Calculated properties

NiSb3(100) surface (Im-3), outermost layer Sb, subsurface Ni / r²SCAN / work function: 4.6 eV
YSc2Zr2N5 (C2/m), (010) surface / r²SCAN / work function: 1.9 eV
B20 RuGe(111) surface (P2_13), outermost layer Ru, subsurface 3 Ge / r²SCAN / work function: 4.6 eV
Zr2MnRh(110) surface (P4/mmm), 11.3 Å film / PBEsol / work function: 4.1 eV
CsCl-type RhGa(110) surface / r²SCAN / work function: 4.9 eV
Ti2IrPd2(105) surface (I4/mmm) / r²SCAN / work function: 4.3 eV
InHf4N3(10-12) surface (P6_3/mmc) / LDA / work function: 3.5 eV
YRhSb(110) surface (F-43m), 11.4 Å film / AM05 / work function: 3.2 eV